Calculated properties

| Crystal | Symmetry | Functional | Result |
|---|---|---|---|
| monoclinic thiocyanogen | C2 | r2SCAN+D4 | unit-cell volume (Z = 2) 241.1 Å³; volume per atom 20.09 Å³ |
| Pt | R-3m | rev-vdW-DF2 | unit cell volume (hexagonal axes) 140.3 Å³; number of atoms in the cell 9 |
| monoclinic Pb<sub>2</sub>TiO(AsO<sub>4</sub>)<sub>2</sub> | C2/c | r²SCAN | unit cell volume (Z = 4) 747.6 Å³ |
| tetragonal LaYTi<sub>2</sub>O<sub>6</sub> | P4/mmm | MACE-MPA-0 (machine-learned potential) | unit-cell volume (Z = 1) 121.1 Å³ |
| monoclinic Ga<sub>2</sub>TeSe | Cm | PBE+D3(BJ) | volume of the conventional unit cell (8 atoms) 210.4 Å³ |
| tetragonal TiTa<sub>7</sub> | P4/mmm | SevenNet-l3i5 (machine-learned potential) | unit-cell volume (8 atoms) 145.0 Å³ |
| monoclinic CsAg<sub>2</sub>F<sub>7</sub> | C2/c | r²SCAN | unit cell volume (Z = 4) 709.2 Å³ |
| trigonal SrMnWO<sub>6</sub> | P312 | r2SCAN+U | conventional cell volume (9 atoms) 120.1 Å³; volume per atom 13.35 Å³ |
| orthorhombic Ca<sub>3</sub>AsP | Pnma | r²SCAN | unit-cell volume (Z = 4) 521.0 Å³ |
| rhombohedral iron(III) fluoride | R3 | r2SCAN+U | unit cell volume (hexagonal axes) 736.8 Å³; number of formula units Z 15; volume per atom 12.28 Å³ |
| Li2CdGeS2Se2 | C2 | optB88-vdW | unit cell volume 371.4 Å³; number of formula units Z 2; volume per atom 23.21 Å³ |
| hexagonal WMoNi<sub>6</sub> | P-6m2 | EAM (force field) | cell volume V 94.46 Å³; number of formula units Z 1 |